Calculated properties

Crystal, Space group, Functional, ΔE(VB1–VB2) [eV]
Sr₃ZrTi₂O₉, "P-3m1, no. 164", r2SCAN, 0.00
KPbScCl₆, "P-31c, no. 163", r2SCAN+rVV10, 0.00
inverse spinel magnesium gallate, "Imma, no. 74", r2SCAN, 0.07
CsHo3Te5, Pnma, r2SCAN+rVV10, 0.00
Ti₂Ru₃Sb₂, "R3m, no. 160", r2SCAN, 0.00
C₂₂H₄₀N₄, "P-1, no. 2", r2SCAN+rVV10, 0.27
Rb₂WO₂F₄, "C2/m, no. 12", r2SCAN, 0.32
C₁₄H₁₃NO₄, "Pc, no. 7", r2SCAN+rVV10, 0.03
K₂AlBr₅, "I4mm, no. 107", r2SCAN+rVV10, 0.08
Sr₂ZnO₂Br₂, "I4/mmm, no. 139", r2SCAN+rVV10, 1.47
C₁₈H₂₀O₂, "P-1, no. 2", r2SCAN+rVV10, 0.02
Tl3Bi2SbTe6, C2/m, r2SCAN+rVV10, 0.75